Calculated properties

Q: What does r²SCAN give for In2Si2O7 (Fd-3m)?
A: The electron band mass is 0.30 mₑ.

Task: estimate the r²SCAN+U result for orthorhombic BaHoCo4O7 (Cmc21, #36).
Answer: electron band mass 16.00 mₑ

Q: What does r²SCAN+rVV10 give for monoclinic VSb2Se4 (C2/m, #12)?
A: The electron band mass is 0.43 mₑ.

Task: estimate the r²SCAN+rVV10 result for monoclinic RbAg2PSe2S2 (C2, #5).
Answer: electron band mass 0.27 mₑ

Q: What does r²SCAN+rVV10 give for K4CdBr6 (R-3c)?
A: The electron band mass is 0.46 mₑ.

Task: estimate the r²SCAN+rVV10 result for monoclinic RbNa2Np3S8 (Cm, #8).
Answer: electron band mass 3.90 mₑ

Q: What does r²SCAN+rVV10 give for trigonal SrCa2Se3 (P-3m1, #164)?
A: The electron band mass is 0.40 mₑ.

Q: What does r²SCAN+rVV10 give for tetragonal Ag6TaVSe8 (P-4m2, #115)?
A: The electron band mass is 4.10 mₑ.

Task: estimate the r²SCAN result for tetragonal LiCu2PSe4 (I-42m, #121).
Answer: electron band mass 1.20 mₑ

Task: estimate the r²SCAN result for rhombohedral ScAuS2 (R3m, #160).
Answer: electron band mass 0.44 mₑ

Task: estimate the r²SCAN+U result for monoclinic MgCr3O(PO4)3 (P21/m, #11).
Answer: electron band mass 3.70 mₑ

Q: What does r²SCAN+U+rVV10 give for monoclinic InTi2Br8 (C2/m, #12)?
A: The electron band mass is 2.90 mₑ.

Q: What does r²SCAN+rVV10 give for Rb2CaMgBr6 (Fm-3m)?
A: The electron band mass is 0.33 mₑ.

Task: estimate the r²SCAN+U result for PbFe3O(PO4)3 (P21/m).
Answer: electron band mass 4.50 mₑ

Q: What does BEEF-vdW give for tetragonal Cs2PtCl4IBr (I4mm, #107)?
A: The electron band mass is 0.57 mₑ.

Task: estimate the r²SCAN+D3(BJ) result for Ga2TeSe (P-6m2).
Answer: electron band mass 0.17 mₑ

Task: estimate the r²SCAN+rVV10 result for orthorhombic CsAuPaTe3 (Cmcm, #63).
Answer: electron band mass 7.20 mₑ

Task: estimate the rVV10 result for monoclinic Hf2ZrS2Se4 (C2/m, #12) (remark: doubtful).
Answer: electron band mass 0.52 mₑ

Task: estimate the GGA-PBEsol result for tetragonal Na3TaS4 (I-42m, #121).
Answer: electron band mass 1.03 mₑ

Task: estimate the r²SCAN+rVV10 result for tetragonal Cs2SbBr5 (I4mm, #107).
Answer: electron band mass 1.10 mₑ

Task: estimate the r²SCAN+U result for monoclinic Li2Fe(AsO4)(CO3) (P21/m, #11).
Answer: electron band mass 10.00 mₑ

Q: What does r²SCAN+U give for triclinic Ca2LaMoO6 (P-1, #2)?
A: The electron band mass is 3.00 mₑ.

Q: What does r²SCAN give for HfTiO4 (P1)?
A: The electron band mass is 7.50 mₑ.

Task: estimate the GGA-PBEsol result for cubic MgTlBi (F-43m, #216).
Answer: electron band mass 0.16 mₑ

Task: estimate the r²SCAN+rVV10 result for orthorhombic BaAu2GeS4 (I222, #23).
Answer: electron band mass 0.33 mₑ

Q: What does r²SCAN+rVV10 give for orthorhombic CsTbBeSe3 (Cmcm, #63)?
A: The electron band mass is 0.58 mₑ.

Q: What does GGA-PBEsol give for hexagonal SrNiO3 (P63/mmc) (+3% uniaxial strain along [1-100]) (remark: doubtful)?
A: The electron band mass is 1.31 mₑ.

Q: What does r²SCAN+U give for tetragonal MnInTaO6 (P42nm, #102)?
A: The electron band mass is 1.60 mₑ.

Task: estimate the r²SCAN+rVV10 result for C12H11NO2S (P-1).
Answer: electron band mass 5.20 mₑ

Task: estimate the r²SCAN result for monoclinic NaBrO4·H2O (C2/c, #15).
Answer: electron band mass 0.87 mₑ

Q: What does GGA-PBEsol give for tetragonal K2ZrF4Br2 (I4/mmm, #139) (remark: doubtful)?
A: The electron band mass is 4.17 mₑ.

Q: What does r²SCAN+rVV10 give for C12H6Br4 (C2/c)?
A: The electron band mass is 1.80 mₑ.